Simulation summary

formula  space group  case  functional  remark  result
δ-aluminium hydroxide  -  -  r2SCAN meta-GGA  -  m$_{h}$* along a 4.2 m_e; effective hole mass parallel to b 17 m_e; effective hole mass along the crystallographic c axis 20 m_e
sodalite-type tetracalcium trialuminate  -  (110) face  r2SCAN meta-GGA  -  VBM depth below vacuum 4.8 eV
Cs$_{2}$LaCeSe$_{4}$  #164  -  HSE06 hybrid DFT  -  computed bandgap 3.0 eV
KCu$_{2}$Se$_{2}$  #139  -  r2SCAN meta-GGA  -  imaginary part of the interband dielectric function at 3 eV 0.39; imaginary part of the interband dielectric function at 5 eV 6.8
Ni$_{2}$Zn$_{2}$Al  #74  -  r2SCAN meta-GGA  -  Al quadrupolar coupling constant C$_{Q}$ (absolute value) 9.24 MHz; highest-frequency Al NQR line 2.67 MHz
MgPd$_{3}$P$_{2}$  #12  -  r2SCAN meta-GGA  -  cell volume per atom 16 Å3/atom
Mg$_{2}$Pb$_{3}$S$_{5}$  #166  +2% uniaxial strain along [1-100]  r2SCAN meta-GGA  -  computed bandgap 0.6 eV
Pd$_{2}$AuCuSn$_{4}$  #164  -  HSE06 hybrid DFT  -  bulk modulus K 100 GPa
BaSr$_{2}$As$_{2}$  #164  at 300 K  r²SCAN+rVV10  -  lattice thermal conductivity along the a axis 2.1 W/(m K); b-axis lattice thermal conductivity 2.1 W/(m K); LTC along the c-axis 2.2 W/(m K)
TaW  Cmme  -  r2SCAN meta-GGA  -  tantalum 5d density of states at the Fermi energy per eV per tantalum atom 0.72; tungsten 5d density of states at the Fermi energy per eV per tungsten atom 0.42
Ni9Pt2Sb  P4/mmm  -  r2SCAN meta-GGA  -  mean Bader basin volume V$_{Bader}$ of Ni 10.6 Å3; mean Bader basin volume V$_{Bader}$ of Pt 16.8 Å3; mean Bader basin volume V$_{Bader}$ of Sb 16.1 Å3
La$_{6}$AgSi$_{2}$  #71  -  r2SCAN meta-GGA  -  (ρλ)_max (worst transport axis) 49.1 ×10⁻¹⁶ Ω m²; current spin polarisation P -2 %
wurtzite cadmium sulphide  -  n-type conduction  HSE06+SOC  -  S at carrier concentration 1e+18 cm⁻³ and T = 300 K -272 uV/K; S at carrier concentration 1e+19 cm⁻³ and T = 300 K -105 uV/K; S at carrier concentration 1e+20 cm⁻³ and T = 300 K -28 uV/K
Sc$_{3}$Ni$_{2}$In$_{4}$  #174  -  r2SCAN meta-GGA  -  cell volume per atom 19 Å3/atom
In$_{0.8}$Si$_{0.2}$O$_{1.6}$ glass  -  -  r²SCAN+rVV10  a learned potential made the glass; this method failed its lab check; its conductivities tend to be low  Allen-Feldman thermal conductivity at 300 K 0.677 W/(m K); thermal diffusivity a (T = 300 K) 0.288 mm²/s
MgNi  #123  -  r2SCAN meta-GGA  -  lowest optical-branch frequency at the BZ center (negative for an imaginary mode) 280.1 cm-1
Ti$_{2}$FeCoIr$_{2}$Al$_{2}$  #115  -  r2SCAN meta-GGA  -  magnetization M 0.0 μ_B/atom
Mg$_{3}$PI$_{3}$  #6  -  r2SCAN meta-GGA  -  static relative permittivity 7
RbZn4(BO3)3  P2/c  Mn on Zn's site, site 4g at 0.21 0.33 0.56  HSE06 hybrid DFT  further charges may be stable  double donor level (2+/+) above E$_{v}$ 0.20 eV; double donor level (2+/+) below E$_{c}$ 4.56 eV; donor level (+/0) above E$_{v}$ 1.25 eV; donor ionization energy (+/0) 3.52 eV
TaAl$_{4}$  #87  -  r2SCAN meta-GGA  -  tantalum 5d density of states at the Fermi energy per eV per tantalum atom 0.93; aluminum 3p density of states at the Fermi energy per eV per aluminum atom 0.32
orthorhombic SrRuO$_{3}$(101) with a tetragonal HfO$_{2}$(001) overlayer  -  -  r²SCAN+rVV10  an idealized interface; this method failed its lab check  ion-clamped inverse interfacial capacitance C$_{i}$⁻¹ 2.3 m²/F; clamped-ion EOT penalty 0.8 Å
calcium fluoride  #62  sulfur substituting for fluorine, site 4c at 0.48 0.25 0.84, in the growth that favours it most  r²SCAN with HSE06 band edges  further charges may be stable  defect formation energy E^f for a mid-gap Fermi level 2.58 eV
CaLaNiFeO6  Pc  -  r²SCAN+U  -  ω$_{p}$ 0.46 eV; rms Fermi velocity ⟨v_F²⟩^(1/2) 1.81 ×10⁵ m/s; λ × ρ$_{0}$ 462 ×10⁻¹⁶ Ω m²; ħω_p,min 0.42 eV; maximum plasma energy ħω_p 0.50 eV; ρλ along the most favorable axis 406 ×10⁻¹⁶ Ω m²
InAl$_{4}$P$_{4}$As  #160  +1% uniaxial strain along [1-100]  DFT (PBEsol)  -  static relative permittivity 11